DFT results

r²SCAN run on triclinic Pt₅Ni₆ [P1, No. 1] finished: formation energy from the elements = -0.09 eV atom⁻¹
rev-vdW-DF2 run on trigonal PtSn₃S₆Se₂ [P3m1, No. 156] finished: formation energy from the elements = -0.45 eV atom⁻¹
r²SCAN run on tetragonal Mo₈PaTbNa₈O₃₂ [I4̄, No. 82] finished: formation energy from the elements = -2.44 eV atom⁻¹
r²SCAN+rVV10 run on monoclinic C₁₄H₁₀BrNO₂ [Cc, No. 9] finished: formation energy from the elements = -0.12 eV atom⁻¹
r²SCAN+rVV10 run on Ca3BrCl5 [Cmmm] finished: formation energy from the elements = -2.71 eV atom⁻¹
r²SCAN run on LiAg5Cl8 [I-4] finished: formation energy from the elements = -0.80 eV atom⁻¹
r²SCAN run on orthorhombic lanthanum nickel carbide [Amm2, No. 38] finished: formation energy from the elements = -0.34 eV atom⁻¹
HSE run on trigonal MoTi₂S₅Se [P3m1, No. 156] (remark: doubtful: it includes the strain energy of another functional's geometry) finished: formation energy from the elements = -1.11 eV atom⁻¹
r²SCAN+D3(BJ)-ATM run on trigonal dititanium carbide [P3̄m1, No. 164] finished: formation energy from the elements = -0.75 eV atom⁻¹
r²SCAN+rVV10 run on tetragonal CaGeTe₂ [P4/mmm, No. 123] finished: formation energy from the elements = -0.92 eV atom⁻¹
SOGGA11 run on monoclinic CdSn₂Pb₃Te₆ [C2/m, No. 12] finished: formation energy from the elements = -0.45 eV atom⁻¹
r²SCAN run on rhombohedral AlCdSbSe [R3m, No. 160] finished: formation energy from the elements = -0.55 eV atom⁻¹
r²SCAN run on tetragonal SnInSb [I4mm, No. 107] finished: formation energy from the elements = 0.16 eV atom⁻¹
r²SCAN run on orthorhombic Ca₃SrS₄ [Cmmm, No. 65] finished: formation energy from the elements = -2.45 eV atom⁻¹
r²SCAN run on tetragonal AgNi₃Hf₈ [P4/mmm, No. 123] finished: formation energy from the elements = -0.24 eV atom⁻¹
HSE run on orthorhombic Cu₂Zn₂MnZr [Imm2, No. 44] (remark: doubtful: it includes the strain energy of another functional's geometry) finished: formation energy from the elements = -0.12 eV atom⁻¹
r²SCAN run on tetragonal CuPt₃Pd₁₂ [P4/mmm, No. 123] finished: formation energy from the elements = -0.03 eV atom⁻¹
HSE run on ZnCd3S4 [Pm] finished: formation energy from the elements = -0.78 eV atom⁻¹
r²SCAN run on orthorhombic SrO₃ [Aea2, No. 41] finished: formation energy from the elements = -1.51 eV atom⁻¹
r²SCAN run on TaVFe2 [P4/mmm] finished: formation energy from the elements = -0.03 eV atom⁻¹
r²SCAN run on orthorhombic AlPd₄Sb [Pnma, No. 62] finished: formation energy from the elements = -0.63 eV atom⁻¹
r²SCAN+rVV10 run on rhombohedral GaCuPtLa [R3m, No. 160] finished: formation energy from the elements = -0.72 eV atom⁻¹
r²SCAN run on MgAt2O6 [P21] finished: formation energy from the elements = -0.99 eV atom⁻¹
r²SCAN run on rhombohedral thallium indium disulfide [R3m, No. 160] finished: formation energy from the elements = -0.70 eV atom⁻¹